With r²SCAN, we obtain for monoclinic TiW4Cr in C2/m a 3d-projected local density of states at the Fermi level per eV per titanium atom of 0.61, a 5d-projected local density of states at the Fermi level per eV per tungsten atom of 0.31 and a 3d-projected local density of states at the Fermi level per eV per chromium atom of 0.60. Calculations on tetragonal Ca2Rh5AlB2 in P4/mbm with r²SCAN yield an ε″ (interband, 0.5 eV) of 77, an ε″ (interband, 0.75 eV) of 35, an ε″ (interband, 1 eV) of 26, an ε″ (interband, 1.25 eV) of 16, an ε″ (interband, 1.5 eV) of 14 and an ε″ (interband, 2 eV) of 15. Calculations on orthorhombic WTeO6(121) surface in Imma with r²SCAN (remark: may be polar) yield a surface formation energy of 0.93 J/m². Calculations on Ca3IrN3 in Cmcm (at 300 K) with r²SCAN yield a median mean free path of heat-carrying phonons of 38 nm, a median heat-carrier speed of 2.9 km/s and a median lifetime of heat-carrying phonons of 11 ps. With r²SCAN, we obtain for monoclinic Cu2NiGeS4 in C2 a maximum sphere-projected spin moment of 1.22 Bohr magnetons. Calculations on orthorhombic Sc3ZrNi2 in Pmc2_1 with r²SCAN yield a volume per atom of 18.6 Å³ per atom. With r²SCAN, we obtain for ZnC2O4 in P21/c a Zn 3d electron count per atom (filled states) of 10, a barycentre of the filled part of the Zn 3d band referenced to the valence band edge Ev of -4.33 eV, a C 2p electron count per atom (filled states) of 1.8, a barycentre of the filled part of the C 2p band referenced to the valence band edge Ev of -6.81 eV, an O 2p electron count per atom (filled states) of 4.8 and a barycentre of the filled part of the O 2p band referenced to the valence band edge Ev of -3.90 eV. With r²SCAN, we obtain for tetragonal SrNiGe3 in I4mm a volume per atom of 19.0 Å³ per atom. Calculations on trigonal KFeTeO6 in P312 with r2SCAN+U yield an effective mass of electrons in the (001) plane of 2.5 m₀ and a me* along c of 11 m₀. Calculations on RaSnWO6 in Pc with r²SCAN yield an E_f of -2.44 eV atom⁻¹. Calculations on orthorhombic LaPd2Al4 in Pnma with r²SCAN yield a volume per atom of 18.8 Å³ per atom. Calculations on tetragonal Al2SnTe in I-42d with Boltzmann equation in r2SCAN+rVV10 yield an off-diagonal fraction κOD/κL at 300 K (BTE, r2SCAN) of 0.84 %, a highest-to-lowest directional ratio of lattice thermal conductivity κl at 300 K obtained by solving the BTE with r2SCAN force constants of 1.16, a smallest eigenvalue of the κL tensor at 300 K (r2SCAN-BTE) of 16.67 W/m·K, an average frequency-normalised phonon linewidth at 300 K (Boltzmann transport, r2SCAN) of 0.69 % and an average κL at 300 K (BTE, r2SCAN) of 18.41 W/m·K. Calculations on YFeCo3B in P6/mmm with r²SCAN yield a B0 of 162 GPa. Calculations on monoclinic K3IrCl6 in P2_1/c with r2SCAN+rVV10 yield a mean atoms-in-molecules (AIM) charge on K of 0.86 e, a mean atoms-in-molecules (AIM) charge on Ir of 1.05 e and a mean atoms-in-molecules (AIM) charge on Cl of -0.61 e. With r²SCAN, we obtain for the (112) surface of YPt5Si in P4/mmm an E_vac − EF of 4.81 eV. With BEEF-vdW, we obtain for Pt6AgAuZn4 in I4/mmm (remark: doubtful: it includes the strain energy of another functional's geometry) an E_f of -0.35 eV atom⁻¹.